Calculated properties

PBEsol+D3(BJ) gives chalcopyrite AgGaTe2 a unit cell volume (16 atoms) of 459.1 Å³ and a volume per atom of 28.70 Å³.

rVV10 predicts that NiSe6Ta2 (C2/m) has a cell volume V (Z = 2) of 406.4 Å³.

PBE predicts that Br2ORb4 (I4/mmm) has a cell volume (14 atoms) of 535.6 Å³.

r2SCAN+rVV10 gives AgAlGeSe4 (I-4) a unit-cell volume (14 atoms) of 347.8 Å³.